With SevenNet-l3i5 (machine-learned potential), we obtain for YSc3O8 (Cm) (biaxially strained by +1.6% in the (010) plane, cell otherwise fixed) a strain energy Es of 6.135 meV/atom and an average in-plane normal stress (+ tensile, − compressive) of 5.215 GPa. Calculations on Fe5Si (P-3m1) (+0.5% biaxial strain in the (0001) plane) with GGA-PBEsol yield a strain energy Es of 0.658 meV/atom and an average in-plane normal stress (+ tensile, − compressive) of 2.358 GPa. Calculations on GeSi3 (Pmma) (+2% [100] uniaxial strain, lateral dimensions fixed) with GGA-PBEsol yield a strain energy Es of 4.360 meV/atom and a σ (uniaxial, tension positive) of 3.338 GPa. Calculations on Ca2Ni2O5 (P4/mmm) (biaxial ε∥ = +3.6%, (110) plane) with r²SCAN yield a strain energy Es of 25.23 meV/atom and an average in-plane normal stress (+ tensile, − compressive) of 9.713 GPa. With r²SCAN, we obtain for CdHgSTe (P3m1) (+1% biaxial strain in the (11-20) plane) a strain energy Es of 1.103 meV/atom and an average in-plane normal stress (+ tensile, − compressive) of 0.675 GPa. With EAM (force field), we obtain for L10 titanium monoaluminide (-1% axial strain in the [001] direction) a strain energy Es of 0.656 meV/atom and a σ (uniaxial, tension positive) of -1.232 GPa. Calculations on rock-salt tantalum(IV) carbide (Fm-3m) (+3% [111] uniaxial strain, lateral dimensions fixed) with PET-MAD-S 1.6 (machine-learned potential) yield a strain energy Es of 11.41 meV/atom and a σ (uniaxial, tension positive) of 11.11 GPa. With CHGNet 0.3.0 (machine-learned potential), we obtain for titanium(IV) oxide-II (Pbcn) (shear strain of +1.8% between the [001] and [100] directions) a strain energy Es of 1.008 meV/atom and a tangential stress of 1.672 GPa.